- Mg-Rh-Ag-In compound Mg$_{3}$RhAg$_{2}$In$_{3}$ (No. 189): r²SCAN V$_{zz}$ at the Mg nucleus 0.45 ×10²¹ V/m², Mg-site field-gradient asymmetry parameter 0.55, magnitude of e²qQ/h at the Mg site 2.19 MHz, highest Mg NQR frequency 0.624 MHz, V$_{zz}$ at the Rh nucleus 4.52 ×10²¹ V/m², Rh-site field-gradient asymmetry parameter 0.00
- C14H10BrNS (P-1, no. 2): r2SCAN+rVV10 V$_{zz}$ at the N nucleus -7.81 ×10²¹ V/m², N-site field-gradient asymmetry parameter 0.04, magnitude of e²qQ/h at the N site 3.86 MHz, highest N NQR frequency 2.93 MHz, V$_{zz}$ at the S nucleus 16.1 ×10²¹ V/m², S-site field-gradient asymmetry parameter 0.74
- C$_{8}$H$_{7}$ClN$_{2}$ (No. 15): r2SCAN+rVV10 V$_{zz}$ at the Cl nucleus 34.5 ×10²¹ V/m², Cl-site field-gradient asymmetry parameter 0.09, magnitude of e²qQ/h at the Cl site 68.2 MHz, highest Cl NQR frequency 34.1 MHz
- Mn-Pd-Al compound MnPd$_{9}$Al$_{2}$ (No. 123): r²SCAN V$_{zz}$ at the Mn nucleus 0.21 ×10²¹ V/m², Mn-site field-gradient asymmetry parameter 0.00, magnitude of e²qQ/h at the Mn site 1.66 MHz, highest Mn NQR frequency 0.497 MHz, V$_{zz}$ at the Al nucleus -0.12 ×10²¹ V/m², Al-site field-gradient asymmetry parameter 0.00
- MnPt5Ag2 (I4/mmm): r²SCAN V$_{zz}$ at the Mn nucleus -0.88 ×10²¹ V/m², Mn-site field-gradient asymmetry parameter 0.00, magnitude of e²qQ/h at the Mn site 7.01 MHz, highest Mn NQR frequency 2.10 MHz, V$_{zz}$ at the Ag nucleus -2.32 ×10²¹ V/m², Ag-site field-gradient asymmetry parameter 0.00
- Zr-Co-Rh compound Zr$_{4}$CoRh$_{3}$ (No. 6): r²SCAN V$_{zz}$ at the Co nucleus 2.61 ×10²¹ V/m², Co-site field-gradient asymmetry parameter 0.56, magnitude of e²qQ/h at the Co site 26.5 MHz, highest Co NQR frequency 5.50 MHz
- MgBe13 (Fm-3c): r²SCAN V$_{zz}$ at the Mg nucleus 0.00 ×10²¹ V/m²
- potassium cadmium zinc fluoride K$_{3}$Cd$_{2}$ZnF$_{9}$ (No. 164): r²SCAN V$_{zz}$ at the Cd nucleus -0.43 ×10²¹ V/m², Cd-site field-gradient asymmetry parameter 0.00, V$_{zz}$ at the Zn nucleus 0.28 ×10²¹ V/m², Zn-site field-gradient asymmetry parameter 0.00, magnitude of e²qQ/h at the Zn site 0.823 MHz, highest Zn NQR frequency 0.247 MHz
- La-Au-Ga compound LaAuGa$_{2}$ (No. 63): r²SCAN V$_{zz}$ at the La nucleus 5.44 ×10²¹ V/m², La-site field-gradient asymmetry parameter 0.00, magnitude of e²qQ/h at the La site 27.1 MHz, highest La NQR frequency 5.81 MHz
- Sc-Ta-Ir compound ScTa$_{2}$Ir$_{9}$ (No. 123): r²SCAN V$_{zz}$ at the Sc nucleus 0.78 ×10²¹ V/m², Sc-site field-gradient asymmetry parameter 0.00, magnitude of e²qQ/h at the Sc site 4.13 MHz, highest Sc NQR frequency 0.884 MHz, V$_{zz}$ at the Ta nucleus -1.64 ×10²¹ V/m², Ta-site field-gradient asymmetry parameter 0.00
- barium aluminum selenide Ba$_{3}$Al$_{2}$Se$_{6}$ (No. 15): r2SCAN+rVV10 V$_{zz}$ at the Al nucleus 1.52 ×10²¹ V/m², Al-site field-gradient asymmetry parameter 0.95, magnitude of e²qQ/h at the Al site 5.40 MHz, highest Al NQR frequency 1.44 MHz
- Y-Rh-Ir compound Y$_{6}$RhIr$_{5}$ (No. 65): r²SCAN V$_{zz}$ at the Rh nucleus -0.71 ×10²¹ V/m², Rh-site field-gradient asymmetry parameter 0.93
- C$_{18}$H$_{12}$CuIN$_{6}$S$_{2}$ (No. 2): r2SCAN+rVV10 V$_{zz}$ at the Cu nucleus -5.25 ×10²¹ V/m², Cu-site field-gradient asymmetry parameter 0.17, magnitude of e²qQ/h at the Cu site 27.9 MHz, highest Cu NQR frequency 14.0 MHz, V$_{zz}$ at the I nucleus 27.1 ×10²¹ V/m², I-site field-gradient asymmetry parameter 0.57
- UCo4Sn (F-43m): r²SCAN V$_{zz}$ at the U nucleus 0.00 ×10²¹ V/m², V$_{zz}$ at the Co nucleus -5.95 ×10²¹ V/m², Co-site field-gradient asymmetry parameter 0.00, magnitude of e²qQ/h at the Co site 60.4 MHz, highest Co NQR frequency 12.9 MHz, V$_{zz}$ at the Sn nucleus 0.00 ×10²¹ V/m²
- MgI$_{2}$·H$_{2}$O (No. 62): r2SCAN+rVV10 V$_{zz}$ at the Mg nucleus -1.49 ×10²¹ V/m², Mg-site field-gradient asymmetry parameter 0.11, magnitude of e²qQ/h at the Mg site 7.17 MHz, highest Mg NQR frequency 2.14 MHz, V$_{zz}$ at the O nucleus -16.1 ×10²¹ V/m², O-site field-gradient asymmetry parameter 0.64
- TlInPaCl6 (P-31c): r2SCAN+rVV10 V$_{zz}$ at the Cl nucleus -3.44 ×10²¹ V/m², Cl-site field-gradient asymmetry parameter 0.63, magnitude of e²qQ/h at the Cl site 6.80 MHz, highest Cl NQR frequency 3.62 MHz
- Rh-Hf-Sn compound Rh$_{2}$HfSn (No. 139): r²SCAN V$_{zz}$ at the Sn nucleus 3.13 ×10²¹ V/m², Sn-site field-gradient asymmetry parameter 0.00
- yttrium bismuth selenide Y$_{4}$BiSe$_{3}$ (No. 65): r2SCAN+rVV10 V$_{zz}$ at the Bi nucleus -2.30 ×10²¹ V/m², Bi-site field-gradient asymmetry parameter 0.83, magnitude of e²qQ/h at the Bi site 23.5 MHz, highest Bi NQR frequency 3.68 MHz
- yttrium manganese sulfide Y$_{3}$Mn$_{3}$S$_{8}$ (No. 166): r²SCAN V$_{zz}$ at the Y nucleus 1.53 ×10²¹ V/m², Y-site field-gradient asymmetry parameter 0.93
- TiNi4Ga (C2/m): r²SCAN V$_{zz}$ at the Ti nucleus -1.79 ×10²¹ V/m², Ti-site field-gradient asymmetry parameter 0.96, magnitude of e²qQ/h at the Ti site 10.7 MHz, highest Ti NQR frequency 2.06 MHz, V$_{zz}$ at the Ga nucleus -2.61 ×10²¹ V/m², Ga-site field-gradient asymmetry parameter 0.33
- yttrium rhodium palladium boride YRhPd$_{2}$B (No. 123): r²SCAN V$_{zz}$ at the Y nucleus 4.56 ×10²¹ V/m², Y-site field-gradient asymmetry parameter 0.00, V$_{zz}$ at the Rh nucleus 0.25 ×10²¹ V/m², Rh-site field-gradient asymmetry parameter 0.00, V$_{zz}$ at the Pd nucleus -9.25 ×10²¹ V/m², Pd-site field-gradient asymmetry parameter 0.34
- C$_{10}$H$_{16}$FeN$_{6}$O$_{2}$ (No. 9): r2SCAN+rVV10 V$_{zz}$ at the Fe nucleus 5.41 ×10²¹ V/m², Fe-site field-gradient asymmetry parameter 0.65
- LiFe(SO$_{4}$)(OH) (No. 14): r2SCAN+U V$_{zz}$ at the Li nucleus -0.079 ×10²¹ V/m², Li-site field-gradient asymmetry parameter 0.64, magnitude of e²qQ/h at the Li site 0.076 MHz, highest Li NQR frequency 0.041 MHz, V$_{zz}$ at the Fe nucleus 15.1 ×10²¹ V/m², Fe-site field-gradient asymmetry parameter 0.51
- Mg-Zr-Pd-Al compound MgZrPd$_{2}$Al$_{2}$ (No. 164): r²SCAN V$_{zz}$ at the Mg nucleus -1.43 ×10²¹ V/m², Mg-site field-gradient asymmetry parameter 0.00, magnitude of e²qQ/h at the Mg site 6.88 MHz, highest Mg NQR frequency 2.06 MHz, V$_{zz}$ at the Zr nucleus -5.25 ×10²¹ V/m², Zr-site field-gradient asymmetry parameter 0.00
- Cs2La2S6U (C2/m): r2SCAN+rVV10 V$_{zz}$ at the Cs nucleus -11.1 ×10²¹ V/m², Cs-site field-gradient asymmetry parameter 0.11, magnitude of e²qQ/h at the Cs site 0.917 MHz, highest Cs NQR frequency 0.196 MHz, V$_{zz}$ at the La nucleus 8.42 ×10²¹ V/m², La-site field-gradient asymmetry parameter 0.02
- scandium zirconium molybdenum oxide ScZrMoO$_{6}$ (No. 102): r2SCAN+U V$_{zz}$ at the Sc nucleus 3.27 ×10²¹ V/m², Sc-site field-gradient asymmetry parameter 0.77, magnitude of e²qQ/h at the Sc site 17.4 MHz, highest Sc NQR frequency 3.49 MHz, V$_{zz}$ at the Zr nucleus 9.15 ×10²¹ V/m², Zr-site field-gradient asymmetry parameter 0.46
- actinium cadmium manganese oxide Ac$_{2}$CdMnO$_{6}$ (No. 12): r2SCAN+U V$_{zz}$ at the Ac nucleus 21.3 ×10²¹ V/m², Ac-site field-gradient asymmetry parameter 1
- Th3P4-type Pa$_{3}$As$_{4}$: r²SCAN V$_{zz}$ at the As nucleus -1.65 ×10²¹ V/m², As-site field-gradient asymmetry parameter 0.00, magnitude of e²qQ/h at the As site 12.4 MHz, highest As NQR frequency 6.19 MHz
- mercury ruthenium fluoride HgRuF$_{6}$ (No. 2): r²SCAN V$_{zz}$ at the Ru nucleus 19.1 ×10²¹ V/m², Ru-site field-gradient asymmetry parameter 0.15, magnitude of e²qQ/h at the Ru site 213 MHz, highest Ru NQR frequency 63.5 MHz
- lithium barium rhenium nitride LiBa$_{2}$ReN$_{4}$ (No. 11): r²SCAN V$_{zz}$ at the Li nucleus 0.35 ×10²¹ V/m², Li-site field-gradient asymmetry parameter 0.10, magnitude of e²qQ/h at the Li site 0.337 MHz, highest Li NQR frequency 0.169 MHz, V$_{zz}$ at the Re nucleus 3.25 ×10²¹ V/m², Re-site field-gradient asymmetry parameter 0.59
- La$_{6}$SiSe$_{3}$S$_{2}$ (No. 12): r2SCAN+rVV10 V$_{zz}$ at the Si nucleus 0.25 ×10²¹ V/m², Si-site field-gradient asymmetry parameter 0.39, V$_{zz}$ at the S nucleus -0.48 ×10²¹ V/m², S-site field-gradient asymmetry parameter 0.35, magnitude of e²qQ/h at the S site 0.804 MHz, highest S NQR frequency 0.410 MHz
- sodium lead gold sulfide NaPbAuS$_{2}$ (No. 13): r2SCAN+rVV10 V$_{zz}$ at the Na nucleus -0.33 ×10²¹ V/m², Na-site field-gradient asymmetry parameter 0.82, magnitude of e²qQ/h at the Na site 0.835 MHz, highest Na NQR frequency 0.462 MHz, V$_{zz}$ at the Pb nucleus -10.0 ×10²¹ V/m², Pb-site field-gradient asymmetry parameter 0.92